According to PET-OMat-S+D3(BJ) (machine-learned potential), magnesium tin nitride (P3m1) has a cell volume of 56.30 Å³ and a number of atoms in the cell of 4. According to DFT (r2SCAN), YRhSn (P$\bar{6}$2m) has a conventional cell volume (Z = 3) of 188.5 Å³ and a volume per atom of 20.94 Å³. According to PET-OMat-S (machine-learned potential), Cd$_3$ZnS$_4$ (P3m1) has a volume of the unit cell of 197.2 Å³, a number of atoms in the cell of 8 and a volume per atom of 24.65 Å³. According to PET-OMat-S+D3(BJ) (machine-learned potential), iron trigallide (P4$_2$/mnm) has a unit cell volume (Z = 4) of 249.2 Å³.